First-principles data

| compound | symmetry | case | theory | remark | result |
|---|---|---|---|---|---|
| NiCrV$_{4}$O$_{12}$ | P1 | - | r²SCAN+U | - | vibrational free energy (50 K) 74 meV/atom; vibrational free energy (100 K) 72 meV/atom; vibrational free energy (200 K) 63 meV/atom; vibrational free energy (298 K) 46 meV/atom; vibrational free energy (600 K) -38 meV/atom; vibrational free energy (1000 K) -204 meV/atom |
| barium cobalt vanadate(110) surface | I4$_{1}$/acd | outermost layer half a plane of Ba$_{2}$Co$_{2}$, subsurface 2 O | r²SCAN+U | - | mean surface energy 0.89 J/m²; filled surface states above valence top 0.11 eV; empty surface states below conduction bottom 0.18 eV; mean tensile surface stress averaged over directions -0.7 N/m |
| BiPtSe | P2$_{1}$3 | - | DFT (r2SCAN) | - | mean Bader charge (Bi) 0.83 e; mean Bader charge (Pt) -0.42 e; mean Bader charge (Se) -0.41 e |
| LaCuBr$_{4}$ | C2/c | - | r²SCAN+rVV10 | - | energy above hull 46 meV/atom; cohesive energy 3.99 eV/atom; density 4.95 g/cm³ |
| Sr3Sc2O6 | I4/mmm | holes | HSE06 with spin–orbit coupling | - | highest power factor over relaxation time (300 K) 6.0 ×10¹⁰ W/(m K² s); highest power factor over relaxation time (600 K) 15 ×10¹⁰ W/(m K² s); highest power factor over relaxation time (900 K) 29 ×10¹⁰ W/(m K² s) |
| silver tungsten sulfide | P-42m | - | r²SCAN and r²SCAN+rVV10 | - | largest Pockels coefficient 0.70 pm/V; largest n3r 7.45 pm/V; largest n3r over the permittivity along the field 1.34 pm/V |
| Ba$_{3}$SmInS$_{6}$ | R-3c | - | r²SCAN+rVV10 | - | highest phonon frequency 314 cm-1; mean phonon frequency 159 cm-1; Debye temperature of the mean phonon frequency 305 K; widest phonon gap 0 cm-1; zero point energy 29.6 meV/atom; isochoric specific heat at 298 K 0.298 J/(g K) |
| Pt$_{0.25}$Pd$_{0.75}$S | P4$_{2}$/m | substitutionally disordered alloy | hybrid DFT (HSE06) | - | calculated least direct gap 1.20 eV; calculated gap bowing 0.21 eV |
| Cs$_{2}$(HF)(HF$_{2}$)Cl | Fmm2 | - | DFT (r2SCAN) | - | distance to the next valence band 0.01 eV |
| PtAu$_{3}$Ga$_{2}$ | Cmc2$_{1}$ | - | DFT (r2SCAN) | - | unscreened plasma energy of free electrons 5.16 eV; least unscreened plasma energy over polarisations 4.85 eV; plasmonic quality −ε1/ε2 at 633 nm 0.34; sunlight absorbed by an opaque piece 31 %; daylight through a 10 nm film 20 %; width of hyperbolic range 0.00 eV |
| CuCdAlTe$_{3}$ | Cc | temperature: 300, mass of: Al, mass: 88.0 | Boltzmann equation in the hybrid HSE06, with Al's mass set to 88 | - | share of the lattice thermal conductivity that is tunnelling between modes at 300 K by the Boltzmann equation in HSE06, with one element's mass changed 2.00 %; share of the heat-carrying phonons' scattering that is by four-phonon collisions at 300 K by the Boltzmann equation in HSE06, with one element's mass changed 14.0 %; free path beyond which half of the heat is carried at 300 K by the Boltzmann equation in HSE06, with one element's mass changed 156.0 nm; lattice thermal conductivity along a at 300 K by the Boltzmann equation in HSE06, with one element's mass changed 4.48 W/(m K); lattice thermal conductivity along b at 300 K by the Boltzmann equation in HSE06, with one element's mass changed 4.01 W/(m K); lattice thermal conductivity along c at 300 K by the Boltzmann equation in HSE06, with one element's mass changed 4.45 W/(m K) |
| Ca$_{3}$SeC$_{3}$ | Cmmm | - | DSH | - | calculated smallest direct gap 1.554 eV |
| amorphous As15Ge14Se51Te20 | - | - | DFT (r2SCAN) | a learned potential made the glass | static dielectric constant 11.303 |
| TiGeP2O | Cc | - | hybrid DFT (HSE06) | - | lowest optical phonon at the zone centre (negative if imaginary) 79.21 cm⁻¹ |
| NbBe(211) surface | Pm-3m | - | r²SCAN+rVV10 | - | work function 3.54 eV |
| BaFeNiAs$_{2}$ | I-4m2 | - | DFT (r2SCAN) | - | net magnetic moment 0.00 μB/atom |
| RbTl$_{2}$ClF$_{2}$ | P2$_{1}$/m | - | hybrid DFT (HSE06) | - | calculated band gap 3.78 eV |
| LaPd$_{4}$Zn$_{6}$ | P-6m2 | - | DFT (r2SCAN) | - | states at the Fermi level per eV per atom of its element (La 5d) 0.76; states at the Fermi level per eV per atom of its element (La 4f) 0.074; states at the Fermi level per eV per atom of its element (Pd 4d) 0.14; states at the Fermi level per eV per atom of its element (Zn 3d) 0.007 |
| Na6PdF8 | Fm-3m | - | DFT (r2SCAN) | - | mean spins with what they induce (Pd) 2 μB |
| C$_{4}$H$_{8}$ClF$_{2}$NO$_{2}$ | P2$_{1}$/c | - | r²SCAN+rVV10 | - | hole mass (along a) 15 m_e |
| Mg$_{3}$PN$_{3}$ | P6$_{3}$/mmc | at 1.5 GPa | DFT (r2SCAN) | - | lattice constant a 3.501 Å; lattice constant c 16.83 Å; density 2.713 g/cm³; mean distance to the nearest neighbour 1.858 Å; shortest distance from N to its first shell of neighbours 1.627 Å; longest distance from N to its first shell of neighbours 2.042 Å |
| 1T-palladium ditelluride | - | under uniaxial strain of +2% in the [11-20] direction, other dimensions fixed | SevenNet-l3i5 (machine-learned potential) | - | lowest optical phonon at the zone centre (negative if imaginary) 70.06 cm⁻¹ |
| lanthanum tristannide (111) [Pm-3m]/LiGa(111) [Fd-3m] junction | - | - | r²SCAN+rVV10 | - | work of separation 0.985 J/m²; shortest distance across 2.73 Å; contact potential 0.622 eV |
| CuInSi$_{2}$O$_{6}$ | R3 | - | DFT (r2SCAN) | doubtful | hole mass (harmonic mean over directions) 4.490 m_e |
| TaPt$_{2}$Cu | I4/mmm | - | DFT (PBEsol) | - | lowest optical phonon at the zone centre (negative if imaginary) 121.8 cm⁻¹; resistivity from phonons at 300 K (in the basal plane) 28.02 μΩ cm; resistivity from phonons at 300 K (along c) 21.27 μΩ cm; electron-phonon coupling constant λ 0.197; electrons' mean free path at 300 K 12.86 nm |
| Ta$_{3}$W | P4/mmm | - | DFT (r2SCAN) | - | rms displacement along one axis at 298 K (Ta) 0.068 Å; rms displacement along one axis at 298 K (W) 0.066 Å |
| Mg$_{3}$MoP$_{4}$ | Pmn2$_{1}$ | -0.5% strain applied along the [100] axis | PET-OMAD-S (machine-learned potential) | - | lowest optical phonon at the zone centre (negative if imaginary) 47.59 cm⁻¹ |
| NaC$_{2}$O$_{3}$N$_{2}$H$_{3}$ | P2$_{1}$/m | - | hybrid DFT (HSE06) | - | calculated band gap 3.15 eV |
| CrFe$_{5}$Co$_{6}$ | Immm | - | DFT (r2SCAN) | - | magnetisation 2.34 T; spin polarisation at Fermi level 67 % |
| 2H-tungsten ditelluride | - | - | DFT (r2SCAN) | - | volume 27.1 Å³/atom |
| CsTlCu$_{2}$Cl$_{4}$ | I222 | - | PET-OMAD-S (machine-learned potential) | - | bulk modulus 10 GPa |
| La$_{2}$ZrO$_{5}$ | Pnma | - | DFT (r2SCAN) | - | volume 16.5 Å³/atom |